CaY3Fe in #221
functional: r²SCAN
energy above the convex hull: 169 meV/atom
cohesive energy (E_coh): 3.66 eV per atom
DOS at the Fermi level: 0.79 per eV per atom
bare electronic specific heat coefficient γ: 9.30 mJ/(mol K²)
crystallographic density D_x: 3.82 g cm⁻³

Sc3Mg2Ga4 in C2/m
functional: r²SCAN
energy above the convex hull: 72 meV/atom
cohesive energy (E_coh): 3.45 eV per atom
DOS at the Fermi level: 0.50 per eV per atom
bare electronic specific heat coefficient γ: 10.62 mJ/(mol K²)
crystallographic density D_x: 4.51 g cm⁻³

Sc6MgCu5 in Cmmm
functional: r²SCAN
energy above the convex hull: 37 meV/atom
cohesive energy (E_coh): 3.98 eV per atom
DOS at the Fermi level: 0.67 per eV per atom
bare electronic specific heat coefficient γ: 19.0 mJ/(mol K²)
crystallographic density D_x: 4.75 g cm⁻³

Mn23B6 in #225
functional: r²SCAN
energy above the convex hull: 41 meV/atom
cohesive energy (E_coh): 3.99 eV per atom
DOS at the Fermi level: 0.57 per eV per atom
bare electronic specific heat coefficient γ: 39.2 mJ/(mol K²)
crystallographic density D_x: 6.76 g cm⁻³

Y2Zn5Al3 in #115
functional: r²SCAN
energy above the convex hull: 66 meV/atom
cohesive energy (E_coh): 3.01 eV per atom
DOS at the Fermi level: 0.32 per eV per atom
bare electronic specific heat coefficient γ: 7.5 mJ/(mol K²)
crystallographic density D_x: 5.32 g cm⁻³

AgAu6Zn4 in #121
functional: r²SCAN
energy above the convex hull: 93 meV/atom
cohesive energy (E_coh): 2.76 eV per atom
DOS at the Fermi level: 0.24 per eV per atom
bare electronic specific heat coefficient γ: 6.3 mJ/(mol K²)
crystallographic density D_x: 13.45 g cm⁻³
formation enthalpy with spin-orbit coupling: -0.097 eV per atom

ErFe6Ge6 in #191
functional: r²SCAN
energy above the convex hull: 0.0 meV/atom
DOS at the Fermi level: 0.40 per eV per atom
bare electronic specific heat coefficient γ: 12.1 mJ/(mol K²)
crystallographic density D_x: 8.45 g cm⁻³
net non-4f magnetic moment: 0.00 μB per formula unit

NbPt2Cu in #123
functional: r²SCAN
energy above the convex hull: 98 meV/atom
cohesive energy (E_coh): 5.93 eV per atom
DOS at the Fermi level: 0.63 per eV per atom
bare electronic specific heat coefficient γ: 5.92 mJ/(mol K²)
crystallographic density D_x: 15.3 g cm⁻³
formation enthalpy with spin-orbit coupling: -0.495 eV per atom